Calculations on monoclinic Ho5CuS4 [C2/m] with r²SCAN (remark: 4f moments left out) yield a total magnetic moment per formula unit of 0.00 μB.
With r²SCAN, we obtain for tetragonal CaLa2Mg [P4mm] a total magnetic moment per formula unit of 0.00 μB.
With HSE06+D3, we obtain for triclinic C12H7O3F [P-1] a total magnetic moment per formula unit of 0.00 μB.
With r²SCAN, we obtain for Gd2ZrO5 [Cmcm] a total magnetic moment per formula unit of 0.00 μB.
With BEEF-vdW, we obtain for orthorhombic Ca2Rh3 [Immm] (remark: other calculations of this phase find no net moment) a total magnetic moment per formula unit of 1.09 μB.
Calculations on Bi2SnO4 [P-1] with r²SCAN+rVV10 yield a total magnetic moment per formula unit of 0.00 μB.
Calculations on orthorhombic Ba2WO5 [Pca2_1] with r²SCAN yield a total magnetic moment per formula unit of 0.00 μB.
With GGA-PBEsol, we obtain for orthorhombic WFeCo2P2 [Pmn2_1] (remark: another spin order may be lower) a total magnetic moment per formula unit of 2.21 μB.
Calculations on AcMoBO6 [P21] with r²SCAN+rVV10 yield a total magnetic moment per formula unit of 0.00 μB.
Calculations on monoclinic Ba2Bi2O5 [P2_1/c] with GGA-PBE yield a total magnetic moment per formula unit of 0.00 μB.
With r²SCAN, we obtain for tetragonal V2RhPtH [P4/mmm] a total magnetic moment per formula unit of 0.00 μB.
Calculations on Cr4Zr4Si7 [I4/mmm] with GGA-PBE yield a total magnetic moment per formula unit of 0.01 μB.
Calculations on tetragonal Li2CoAlO4 [P4_122] with r²SCAN+U yield a total magnetic moment per formula unit of 0.00 μB.
Calculations on rhombohedral MgNiC2O6 [R-3] with HSE yield a total magnetic moment per formula unit of 2.0 μB.
With GGA-PBE, we obtain for hexagonal LiBaVO4 [P6_3] a total magnetic moment per formula unit of 0.00 μB.
Calculations on orthorhombic Li2MnCl4 [Imma] with r²SCAN+rVV10 yield a total magnetic moment per formula unit of 0.00 μB.
With r²SCAN, we obtain for Fe9Pt2Pd [P4/mmm] (remark: another spin order may be lower) a total magnetic moment per formula unit of 27.82 μB.
Calculations on La11Co4In9 [Cmmm] with GGA-PBE yield a total magnetic moment per formula unit of 0.00 μB.
Calculations on orthorhombic MnVCo4Sn6 [Immm] with r²SCAN (remark: another spin order may be lower) yield a total magnetic moment per formula unit of 9.90 μB.
With GGA-PBEsol, we obtain for LiTa4C4 [I4/m] a total magnetic moment per formula unit of 0.00 μB.
With r²SCAN, we obtain for monoclinic NaCa4Ta3S12 [P2_1/c] a total magnetic moment per formula unit of 0.00 μB.
Calculations on LiFeS2 [C2/m] with GGA-PBEsol yield a total magnetic moment per formula unit of 0.00 μB.
With r²SCAN+rVV10, we obtain for orthorhombic SrPtIn [Pnma] a total magnetic moment per formula unit of 0.00 μB.
Calculations on tetragonal distrontium rhodate [I4/mmm] with DFT-LDA yield a total magnetic moment per formula unit of 0.00 μB.